* MnCo2B4 (Immm): r2SCAN+rVV10 unit cell volume 105.7 Å³, number of formula units Z 2
* orthorhombic WMo2 (#69): DFT (PBEsol) unit cell volume (12 atoms) 185.4 Å³, volume per atom 15.45 Å³
* orthorhombic Ni5AlIn2 (#65): r2SCAN meta-GGA unit cell volume 209.6 Å³, number of formula units Z 2, volume per atom 13.10 Å³
* trigonal VTa2 (#164): LAK unit cell volume 52.36 Å³, number of atoms in the cell 3, volume per atom 17.45 Å³
* orthorhombic TiTaW2 (#47): PET-OMAD-S (machine-learned potential) unit cell volume 64.22 Å³, number of atoms in the cell 4
* Ti3Pd4 (Cmcm): r2SCAN meta-GGA unit cell volume 432.3 Å³, number of formula units Z 4, volume per atom 15.44 Å³
* orthorhombic Sb2Se3 (Pnma): rev-vdW-DF2 unit cell volume (Z = 4) 551.8 Å³, volume per atom 27.59 Å³
* tetragonal PbCu16Zn8Ge7S32 (#81): r2SCANh unit cell volume (Z = 1) 1203 Å³